inverse Heusler Mn2CoAl / PBEsol+DMFT / long-time d-shell moment in the paramagnet (maximum over sites) 2.378 μ_B / largest instantaneous d-shell moment m_inst 2.845 μ_B
L12 MnPd3 (space group Pm-3m, #221) / PBEsol+DMFT / long-time d-shell moment in the paramagnet (maximum over sites) 4.113 μ_B / largest instantaneous d-shell moment m_inst 4.192 μ_B
Ni3Sn-type Ni3In, -1.6% uniaxial strain along [0001] / PBEsol+DMFT / long-time d-shell moment in the paramagnet (maximum over sites) 0.175 μ_B / largest instantaneous d-shell moment m_inst 1.002 μ_B / quasiparticle mass renormalization 1.844
LuY2Co9 (space group R-3m) / PBEsol+DMFT / long-time d-shell moment in the paramagnet (maximum over sites) 0.729 μ_B / largest instantaneous d-shell moment m_inst 1.579 μ_B / quasiparticle mass renormalization 1.942